Computed values

According to r2SCAN+D3(BJ), CdSnAs2 in R-3m has a volume of the conventional unit cell (hexagonal axes, 12 atoms) of 268.3 Å³.
At the r²SCAN level, NbPd6Au2 in Immm shows a volume of the conventional unit cell of 282.1 Å³ and a number of atoms in the cell of 18.
According to r2SCAN+U, Li2Co3NbO8 in P6_3mc has a cell volume V of 261.2 Å³, a number of formula units Z of 2 and a volume per atom of 9.330 Å³.
At the SevenNet-0 (machine-learned potential) level, Be4HfTi3Si4 in P2/m shows a volume of the conventional unit cell of 156.9 Å³ and a number of formula units Z of 1.